La2Cu3Zn5 (space group P-4m2) by r2SCAN => unscreened plasma energy of free electrons 4.18 eV, least unscreened plasma energy over polarisations 3.23 eV, lowest plasmon 12.30 eV, plasmonic quality −ε1/ε2 at 633 nm 0.75, sunlight absorbed by an opaque piece 31 %, daylight through a 10 nm film 31 %
Mg3Ga (space group Pm-3m, #221) by r2SCAN => unscreened plasma energy of free electrons 7.82 eV, lowest plasmon 12.22 eV, plasmonic quality −ε1/ε2 at 633 nm 1.5, sunlight absorbed by an opaque piece 19 %, daylight through a 10 nm film 18 %, mean interband ε2 from 800 to 2500 nm 37
BaPdCuGe2 (space group I-4m2, #119) by r2SCAN => unscreened plasma energy of free electrons 4.83 eV, least unscreened plasma energy over polarisations 4.49 eV, lowest plasmon 12.20 eV, plasmonic quality −ε1/ε2 at 633 nm 0.32, sunlight absorbed by an opaque piece 44 %, daylight through a 10 nm film 33 %
SrAg7Zn5 (space group Imm2, #44) by r2SCAN => unscreened plasma energy of free electrons 5.92 eV, least unscreened plasma energy over polarisations 5.73 eV, lowest plasmon 7.75 eV, plasmonic quality −ε1/ε2 at 633 nm 1.7, sunlight absorbed by an opaque piece 20 %, daylight through a 10 nm film 31 %